Calculated properties

crystal  space group  system  theory  remark  formation energy with Fermi level in mid gap [eV]
SrSc$_2$S$_4$  Pnma, orthorhombic  Li-for-Sr substitution, growth conditions giving the lowest defect formation energy  r2SCAN with HSE06 band edges  further charges may be stable  0.39
BeZnSi2As4  I-4  Li on Be's site, in the growth that favours it most  r2SCAN with HSE06 band edges  -  0.24
2H-MoS$_2$  P6$_3$/mmc, hexagonal  Li interstitial defect, growth conditions giving the lowest defect formation energy  r2SCAN+rVV10 with HSE06 band edges  -  0.47
Sc2Te3  Fddd  Sm on Sc's site, site 16g at 0.12 0.12 0.37, in the growth that favours it most  r2SCAN+rVV10 with HSE06 band edges  -  0.31
RuMo2Se4  P-1  Se vacancy, site 2i at 0.28 0.79 0.78, in the growth that favours it most  r2SCAN with HSE06 band edges  -  1.69
RbCu$_2$VS$_4$  Ama2, orthorhombic  Rb vacancy, growth conditions giving the lowest defect formation energy  r2SCAN with HSE06 band edges  further charges may be stable  0.21
Au3NbTe4  P-43m  Ba on Au's site, in the growth that favours it most  r2SCAN+rVV10 with HSE06 band edges  further charges may be stable  2.56
BaZrO$_3$  I4/mcm, tetragonal  Dy-for-Ba substitution, growth conditions giving the lowest defect formation energy  r2SCAN with HSE06 band edges  further charges may be stable  -0.36